Calculated properties

Formula	Space group	System	Functional	Remark	Result
TlAuSe2	#122	-	HSE06	-	calculated energy band gap 0.0 eV
NdMn2Si2	I4/mmm	Nd 3d core level, reference: fcc neodymium, in space group 225	r2SCAN	-	core-level ΔE_b 0.40 eV; initial-state component of the XPS chemical shift -0.07 eV; final-state contribution to the core-level shift 0.47 eV
BiSbF	#1	-	r2SCAN+rVV10	-	heat of formation -1.1 eV atom⁻¹
Th3Sb4	#220	-	HSE06	-	heat of formation -1.1 eV atom⁻¹
LiAuI6	#2	-	r2SCAN+rVV10 shifted to the HSE06 gap	-	calculated E_onset − E_g 0.02 eV; direct absorption edge (α = 10 μm⁻¹) 1.61 eV; α_direct at λ = 589 nm 35 per μm; ideal PCE at 0.5 μm absorber thickness (direct transitions only) 31.9 %
C4H10N2O10Zn	#15	-	r2SCAN+rVV10	-	hole effective mass m_h* at 16° to the [10−1] axis 6.9 mₑ; hole effective mass m_h* at 2° to the [101] axis 9.7 mₑ; hole effective mass along b 12 mₑ
Sr4HfP4	#218	-	r2SCAN+rVV10	-	Hf 5d electron count per atom (filled states) 3.1; P 3p electron count per atom (filled states) 4.6; mean energy of the filled phosphorus 3p states measured from the valence band edge -1.08 eV
K2CeBiSe4	#10	-	r2SCAN+rVV10	-	heat of formation -1.5 eV atom⁻¹
BeSiP2	#122	-	HSE06	-	calculated direct band gap 1.85 eV; ρ_calc 2.48 g/cm3; energy above the convex hull of competing phases -148 meV/atom
Ra6Bi2O11	#15	-	r2SCAN	-	ρ_calc 8.59 g/cm3; energy above the convex hull of competing phases -51 meV/atom; atomization energy per atom 4.53 eV atom⁻¹
Mo6SbS8	R-3	-	r2SCAN	-	CIE 1976 lightness 72; a* -2; b* (CIELAB color) -3; colour coordinate C* (CIELAB) 4
Ti5CrRh4	#123	-	r2SCAN	-	heat of formation -0.7 eV atom⁻¹
Hf4GeN2	#63	-	r2SCAN	-	compression modulus 198 GPa
C18H16MnN5O4	#2	-	r2SCAN+rVV10	-	highest lattice vibrational frequency 3199 cm-1; average phonon frequency 1099 cm-1; Debye temperature from the mean phonon frequency 2109 K; largest gap in the phonon spectrum 938 cm-1; zero-point energy (ZPE) 204.5 meV/atom; specific heat at constant volume at 298 K 0.966 J/(g K)
HfSnSi2O7	#5	In_Sn	r2SCAN with HSE06 band edges	-	free-to-bound emission linewidth at 300 K (hole capture in charge state -1) 0.71 eV
K3Ba2PaS6	#12	-	r2SCAN+rVV10	-	energy above the convex hull 0.0 meV/atom; atomization energy per atom 4.71 eV atom⁻¹; ρ_calc 3.75 g/cm3; SOC-corrected formation energy -2.005 eV atom⁻¹
Ca3Ga2N4	#15	at 600 K	r2SCAN	-	frequency below which phonons contribute 50% of κ_L 72 cm-1; frequency below which phonons contribute 90% of κ_L 248 cm-1
BaSrMg2	P4/mmm	-	r2SCAN	-	heat of formation 0.0 eV atom⁻¹
Sc4Ir2Tl	#166	-	r2SCAN	-	ρ_calc 9.027 g/cm3; mean nearest-neighbour distance 2.736 Å; unit cell dimension a 4.671 Å; lattice constant c 22.45 Å; average nearest-neighbor distance at the 14-coordinate Tl site 3.092 Å
ordered BaZr0.75Ti0.25O3	#123	Zr 3d5/2 XPS peak	HSE06	-	E_B referred to the valence-band maximum (VBM) 177.62 eV
hexagonal diamond Si	-	-	HSE06 + spin-orbit coupling	-	thermoelectric power of the undoped crystal parallel to the a axis at 600 K -348 μV/K; thermoelectric power of the undoped crystal parallel to the a axis at 900 K -269 μV/K; S_c (undoped, 600 K) 305 μV/K; S_c (undoped, 900 K) 207 μV/K
(110) Mn3Fe3Ni4 surface	#123	3.5 Å film	HSE06	-	workfunction 4.1 eV
TiW	#59	-	r2SCAN	-	compression modulus 193 GPa
Si3N4 glass	-	vanadium replacing Si	HSE06	this method failed its lab check in oxides; a learned potential made the glass	standard deviation over sites of the +1/0 transition level above the valence band edge 0.61 eV; standard deviation over sites of the 0/-1 transition level above the valence band edge 0.29 eV